With GGA-PBEsol, we obtain for ZnIrNbMg in F-43m a G_VRH of 60.07 GPa, a Hill-averaged Young's modulus of 161.1 GPa, a stiffness matrix element C11 of 205.4 GPa, a stiffness matrix element C12 of 150.8 GPa, a stiffness matrix element C44 of 101.1 GPa and a Poisson's ratio from the Hill-averaged bulk and shear moduli of 0.341.